Formula  Space group  Functional  p-type doping limit above the VBM [eV]  n-type pinning energy below the conduction band minimum [eV]
hexagonal CaZnOS  No. 186  r2SCAN with HSE06 band edges  0.38  0.55